Hf4NiGe4 (C2/m, monoclinic) / PBEsol / shear elastic modulus: 85 GPa / Young's modulus: 216 GPa
YZnSn (P63/mmc, hexagonal) / r2SCAN / shear elastic modulus: 49 GPa / Young's modulus: 120 GPa
CaYIrGe2 (C2/m) / r2SCAN / shear elastic modulus: 40.7 GPa / Young's modulus: 106 GPa / Poisson's ratio: 0.30 / crystallographic density D_x: 7.33 g/cm³ / bulk modulus: 88.2 GPa
Pt4InBi12 (Im-3, cubic) / r2SCAN+rVV10 / shear elastic modulus: 22.0 GPa / Young's modulus: 60.3 GPa / Poisson's ratio: 0.37 / crystallographic density D_x: 11.7 g/cm³ / bulk modulus: 77.5 GPa / universal anisotropic index: 0.70
Y4TeSe2S (P2/m, monoclinic) / r2SCAN / shear elastic modulus: 36.4 GPa / Young's modulus: 94.6 GPa / Poisson's ratio: 0.30 / crystallographic density D_x: 5.66 g/cm³ / bulk modulus: 78.4 GPa / universal anisotropic index: 2.6
BaZnMoF7 (P21/c, monoclinic) / r2SCAN+U / shear elastic modulus: 24.0 GPa / Young's modulus: 63.3 GPa / Poisson's ratio: 0.32 / crystallographic density D_x: 5.16 g/cm³ / bulk modulus: 58.6 GPa / universal anisotropic index: 0.55
Pt2TeO6 (P31m, trigonal) / r2SCAN / shear elastic modulus: 45 GPa / Young's modulus: 111 GPa
defect chalcopyrite ZnGa2S4 / r2SCAN / shear elastic modulus: 31.9 GPa / Young's modulus: 79.4 GPa / Poisson's ratio: 0.24 / crystallographic density D_x: 3.77 g/cm³ / bulk modulus: 51.3 GPa / universal anisotropic index: 0.92; vs lab value: density 3.8 g/cm³ (defect chalcopyrite, structure uncertain)
Nb3VMo (C2/m, monoclinic) / r2SCAN / shear elastic modulus: 58.5 GPa / Young's modulus: 158 GPa / Poisson's ratio: 0.35 / crystallographic density D_x: 8.43 g/cm³ / bulk modulus: 174 GPa / universal anisotropic index: 0.63
Cs8BaTi2O9 (P-1, triclinic) / r2SCAN / shear elastic modulus: 8 GPa / Young's modulus: 22 GPa